Formula & Space group & Method & Remark & Result \\
\hline
Sc$_4$Ir$_2$Zn & R-3m & N12 & - & cell volume V (hexagonal axes, Z = 3) 388.1 Å³ \\
Li4MnPd5 & P4/mmm & SevenNet-l3i5 (machine-learned potential) & not the ground state & cell volume V 137.5 Å³; number of atoms in the cell 10; volume per atom 13.75 Å³ \\
MgSnN2 & R3m & PET-OMAD-S+D3(BJ) (machine-learned potential) & - & cell volume V (hexagonal axes) 165.0 Å³; number of atoms in the cell 12 \\
V$_{15}$Pt & Pm-3m & r²SCAN & - & cell volume V (Z = 1) 213.8 Å³; volume per atom 13.36 Å³ \\
GePbCSn & P3m1 & DFT-LDA & - & cell volume V (Z = 2) 178.1 Å³ \\
Zr$_5$TaC$_6$ & C2/c & r²SCAN & - & cell volume V 608.6 Å³; number of atoms in the cell 48 \\
K$_2$PtTeS & Imm2 & r2SCAN+rVV10 & - & cell volume V 277.3 Å³; number of atoms in the cell 10 \\
2H-SiC & P63mc & GFN1-xTB (tight binding) & - & cell volume V (4 atoms) 45.27 Å³ \\
SrHg$_2$Sn$_2$ & P2$_1$/m & DFT-LDA & - & cell volume V 259.6 Å³; number of atoms in the cell 10; volume per atom 25.96 Å³ \\
Rb$_3$GaP$_2$ & C2/c & PET-OMat-S (machine-learned potential) & - & cell volume V 1016 Å³; number of atoms in the cell 24 \\
LaNi$_3$Ge$_2$ & P6$_3$/mmc & r²SCAN & - & cell volume V (12 atoms) 194.0 Å³ \\
Ba4SbTe2Cl & I4/mmm & GGA-PBEsol & - & cell volume V (16 atoms) 646.0 Å³ \\